First-principles data

1. Ni<sub>2</sub>Ag<sub>2</sub>Zn (I4/mmm): DFT (PBEsol) K<sub>0</sub> 153 GPa
2. Rb2HgSnTe4 (No. 121): r²SCAN+rVV10 K<sub>0</sub> 20 GPa
3. Ni2InSe2S (Cc): r2SCAN meta-GGA K<sub>0</sub> 62 GPa
4. Sr<sub>2</sub>Pt<sub>3</sub>Ga<sub>4</sub>Sn (P-4m2): r2SCAN meta-GGA K<sub>0</sub> 92 GPa